Calculated properties

With HSE06, we obtain for trigonal B1 O5 P1 Yb1 (space group No. 154) a calculated smallest direct gap of 3.38 eV, a calculated band gap with SOC of 2.72 eV and a calculated min. direct gap (incl. SOC) of 2.72 eV. Calculations on electrons in Cu2SnS3 (space group Cc) with r²SCAN + SOC (remark: The undoped crystal's own electrons and holes change the coefficient by 10 μV/K or more up to 10¹⁸ per cm³ at 300 K, up to 10¹⁹ at 600 K and up to 10²⁰ at 900 K, and the second set's often at heavier doping and lower temperature too. Those values hang on the gap, and on giving electrons and holes the same relaxation time. r2SCAN usually makes a gap too narrow. HSE06 gives these bands a gap of 0.57 eV) yield a thermoelectric power (TEP) at 600 K with doping of 1e+18 per cubic centimetre of -23 μV/K, a thermoelectric power (TEP) at 600 K with doping of 1e+19 per cubic centimetre of -55 μV/K and a thermoelectric power (TEP) at 600 K with doping of 1e+20 per cubic centimetre of -99 μV/K. Calculations on Pa4H15 (space group I-43d) with r²SCAN yield a DOS at EF of 0.27 per eV per atom. With r²SCAN+rVV10, we obtain for monoclinic Cs2 Se1 Si1 Te2 (space group No. 12) a calculated band gap Eg of 2.0 eV. With r²SCAN, we obtain for the triclinic magnesium zinc titanium sulfide Mg11Zn4TiS16 (1-10) surface (space group No. 1) a surface energy γ of 0.6 J m-2. Calculations on monoclinic ordered Hf0.5Zr0.5I2Cl (space group No. 6) (superlattice, 2/2 stacking) with optPBE-vdW (remark: doubtful: the cells may differ in a second way, such as a distortion that only some of them made, so their differences needn't come from the stated change) yield a mean density of states in a window of roughly ±0.4 eV centred on EF of 0.415 states/eV per atom. Calculations on Va_F in cubic perovskite KMgF3 with r²SCAN with HSE06 band edges yield a (+1/0) donor level above the valence band of 6.97 eV, a (+1/0) donor level below the conduction band of 2.64 eV, a (0/-1) acceptor level above the valence band of 8.59 eV and a (0/-1) acceptor level below the conduction band of 1.02 eV. With r²SCAN, we obtain for trigonal HfTa4Nb intermetallic (space group No. 164) a size of the Nb NMR quadrupolar coupling CQ of 22.0 MHz and a highest NQR transition frequency for Nb of 3.66 MHz. With r²SCAN, we obtain for hexagonal titanium molybdenum germanide Ti3Mo2Ge3 (space group No. 193) a cell volume per atom of 16 Å^3/atom. With r²SCAN, we obtain for monoclinic La5Cu intermetallic (space group No. 12) a net spin moment of 0.0 μ_B/atom. Calculations on BaZn3Al4 (space group P4/mmm) with r²SCAN yield a Ba-5d N(EF) per eV per Ba atom of 0.46, a Zn-3d N(EF) per eV per Zn atom of 0.011 and an Al-3p N(EF) per eV per Al atom of 0.30. Calculations on hexagonal As1 N2 Si1 Ti4 (space group No. 187) with r²SCAN yield a real part ε1 of the complex permittivity for 633 nm light of 1.5 and an absorptive part ε2 of the complex permittivity for 633 nm light of 28. Calculations on tetragonal ScPtPd2 intermetallic (space group No. 123) with r²SCAN yield a calculated band gap Eg of 0.0 eV. With r²SCAN+rVV10, we obtain for ZnO-SnO2-In2O3 glass (23.8 mol% SnO2 and 8.1 mol% In2O3, balance ZnO) (remark: a learned potential made the glass) a specific mass of 6.08 g/cm³. Calculations on triclinic scandium hafnium titanium nitride ScHf8TiN12 (space group No. 2) with r²SCAN yield a cell volume per atom of 12 Å^3/atom. Calculations on the Co 2p3/2 core level of monoclinic Co1 Fe1 O12 P4 (space group No. 15) with r²SCAN+U yield an EB measured from E_VBM of 781.25 eV.